Simulation summary

Task: estimate the DFT (r2SCAN) result for Fe13Ge3 (Pm-3m).
Answer: Cp at 300 K 382 J/(mol K), specific heat capacity at 300 K 0.405 J g⁻¹ K⁻¹ and electronic specific heat Cel 8 J/(mol K)